Simulation summary

* orthorhombic CoPd2S2 in Ibam: r2SCAN calculated bandgap 0.00 eV